First-principles data

Q: What does DFT (LDA) give for tetragonal Al1 In1 P1 Sb1 in P-4m2?
A: The cell volume is 209.3 Å³, the number of atoms in the cell is 8 and the volume per atom is 26.16 Å³.

Task: estimate the DFT-r2SCAN result for cubic O1 Sc6 Sn2 in Fm-3m.
Answer: cell volume (36 atoms) 720.0 Å³

Task: estimate the DFT-PBE result for Pb2NbZrO6 in P4/mmm.
Answer: cell volume (Z = 1) 141.7 Å³ and volume per atom 14.17 Å³

Task: estimate the DFT-r2SCAN result for orthorhombic O1 Zn1 Zr3 in Cmcm.
Answer: cell volume 338.7 Å³ and number of atoms in the cell 20

Task: estimate the DFT-HSE06 result for NaLiSn2F6 in R3.
Answer: cell volume (hexagonal axes) 493.3 Å³ and number of atoms in the cell 30

Task: estimate the PET-OMat-S (machine-learned potential) result for beta-tin Ge.
Answer: cell volume 77.38 Å³ and number of atoms in the cell 4

Q: What does r2SCAN+rVV10 give for LaNbSe4 in P21/c?
A: The cell volume is 608.4 Å³, the number of atoms in the cell is 24 and the volume per atom is 25.35 Å³.

Q: What does DFT-r2SCAN give for orthorhombic Ba1 K1 La1 O5 Si1 in Ima2?
A: The cell volume (Z = 4) is 562.0 Å³.

Task: estimate the DFT-PBEsol result for rhombohedral Mo1 Nb1 in R-3m.
Answer: cell volume (hexagonal axes, 6 atoms) 100.5 Å³

Q: What does PET-OMAD-S (machine-learned potential) give for Ag3SbS2Se2 in C2?
A: The cell volume is 398.1 Å³, the number of atoms in the cell is 16 and the volume per atom is 24.88 Å³.

Task: estimate the MACE-MPA-0 (machine-learned potential) result for hexagonal N2 Ru1 Zr1 in P-6m2.
Answer: cell volume (4 atoms) 44.00 Å³

Q: What does DFT-PBEsol give for orthorhombic Au8 Bi1 In4 Sb3 in Fmm2?
A: The cell volume (Z = 4) is 1455 Å³ and the volume per atom is 22.74 Å³.

Q: What does revTPSS give for wolframite InNbO4?
A: The cell volume is 146.5 Å³, the number of formula units Z is 2 and the volume per atom is 12.21 Å³.

Task: estimate the r2SCAN+U+rVV10 result for monoclinic Cl4 Cs1 Ni1 Rb1 in P21/m.
Answer: cell volume (Z = 2) 422.7 Å³

Task: estimate the r2SCAN+rVV10 result for rhombohedral C2 La1 Th1 in R-3m.
Answer: cell volume (hexagonal axes) 230.6 Å³ and number of formula units Z 3

Q: What does PET-OMAD-S (machine-learned potential) give for Ge3Si5 in Pm?
A: The cell volume is 167.2 Å³ and the number of atoms in the cell is 8.

Q: What does DFT-PBEsol give for Au in R-3m?
A: The cell volume (hexagonal axes) is 153.0 Å³ and the number of atoms in the cell is 9.

Task: estimate the r2SCAN+rVV10 result for MgAl3NOF12 in P1.
Answer: cell volume (54 atoms) 614.5 Å³ and volume per atom 11.38 Å³

Task: estimate the DFT-PBEsol result for monoclinic Ag1 Cu1 N2 O2 Sn2 in Pm.
Answer: cell volume 134.5 Å³ and number of atoms in the cell 8

Task: estimate the DFT-r2SCAN result for monoclinic Au2 Ga1 In1 O4 in C2/m.
Answer: cell volume 213.5 Å³ and number of atoms in the cell 16

Q: What does DFT-r2SCAN give for C15 YPt2?
A: The cell volume is 447.7 Å³, the number of formula units Z is 8 and the volume per atom is 18.65 Å³.

Q: What does PET-OMAD-S (machine-learned potential) give for Ga3P2As in I-4m2?
A: The cell volume (Z = 2) is 251.2 Å³.

Q: What does DFT-r2SCAN give for WIr3Si4 in Pmc21?
A: The cell volume (80 atoms) is 1126 Å³ and the volume per atom is 14.07 Å³.

Q: What does DFT (LDA) give for hexagonal In1 S1 Sc2 in P63/mmc?
A: The cell volume is 157.6 Å³, the number of formula units Z is 2 and the volume per atom is 19.70 Å³.

Q: What does DFT-r2SCAN give for orthorhombic As2 Bi1 Cs5 Si1 in Pnma?
A: The cell volume is 1526 Å³ and the number of atoms in the cell is 36.

Q: What does DFT-PBE give for orthorhombic B5 C1 In3 in Amm2?
A: The cell volume (18 atoms) is 235.2 Å³.

Q: What does r2SCAN+rVV10 give for hcp Kr in P63/mmc?
A: The cell volume (2 atoms) is 86.74 Å³.

Task: estimate the MACE-MPA-0 (machine-learned potential) result for tetragonal Mn3 O1 Pt1 in P-4m2 (remark: doubtful).
Answer: cell volume 76.65 Å³ and number of formula units Z 1

Q: What does DFT-PBE give for triclinic Na2 O8 Pd1 Se2 in P-1?
A: The cell volume is 208.1 Å³, the number of formula units Z is 1 and the volume per atom is 16.01 Å³.

Q: What does DFT (LDA) give for rhombohedral As1 Pb1 Sb1 Si1 in R3m?
A: The cell volume (hexagonal axes) is 383.6 Å³, the number of atoms in the cell is 12 and the volume per atom is 31.97 Å³.

Q: What does PBE+U give for orthorhombic B2 Gd1 Rh1 in Pnma?
A: The cell volume (16 atoms) is 207.2 Å³ and the volume per atom is 12.95 Å³.

Q: What does rev-vdW-DF2 give for cubic Cs2KMnF6?
A: The cell volume (40 atoms) is 739.6 Å³.